{"formula": "ordered Zr₀.₅Ti₀.₅Ni", "sg": "R3̄m, no. 166", "xc": "r2SCAN meta-GGA", "density of states at the Fermi level [per eV per atom]": 0.59}
{"formula": "TbFe₅P₃", "sg": "Pnma, no. 62", "xc": "r2SCAN meta-GGA", "density of states at the Fermi level [per eV per atom]": 0.46}
{"formula": "TiMoC2", "sg": "R-3m", "xc": "r2SCAN meta-GGA", "density of states at the Fermi level [per eV per atom]": 0.31}
{"formula": "Cu₆MgO₈", "sg": "Fm3̄m, no. 225", "xc": "r2SCAN meta-GGA", "density of states at the Fermi level [per eV per atom]": 0.17}
{"formula": "Mg₂CrPt₉", "sg": "P4/mmm, no. 123", "xc": "r2SCAN meta-GGA", "density of states at the Fermi level [per eV per atom]": 0.92}
{"formula": "V₄GaC₃", "sg": "P6₃/mmc, no. 194", "xc": "r2SCAN meta-GGA", "density of states at the Fermi level [per eV per atom]": 0.36}
{"formula": "Nb₆CoRu₅", "sg": "C2/m, no. 12", "xc": "r2SCAN meta-GGA", "density of states at the Fermi level [per eV per atom]": 0.87}
{"formula": "Sc₃AuZn", "sg": "Cmcm, no. 63", "xc": "r2SCAN meta-GGA", "density of states at the Fermi level [per eV per atom]": 0.56}
{"formula": "Hf₂Ir₅Ge", "sg": "Pbam, no. 55", "xc": "r2SCAN meta-GGA", "density of states at the Fermi level [per eV per atom]": 0.32}
{"formula": "Sr₂InTeS₅", "sg": "Cmc2₁, no. 36", "xc": "r²SCAN+rVV10", "density of states at the Fermi level [per eV per atom]": 0.051}
{"formula": "LaCo₁₂B₆", "sg": "R3̄m, no. 166", "xc": "r2SCAN meta-GGA", "density of states at the Fermi level [per eV per atom]": 0.53}
{"formula": "Mg₅Rh₆Ge", "sg": "Immm, no. 71", "xc": "r2SCAN meta-GGA", "density of states at the Fermi level [per eV per atom]": 0.36}